Calculated properties

According to PET-OMAD-S (machine-learned potential), B3 zinc oxide ([001] axis strained uniaxially by -2.4%) has a lowest ω_opt(Γ) (< 0 if imaginary) of 371.7 cm^-1.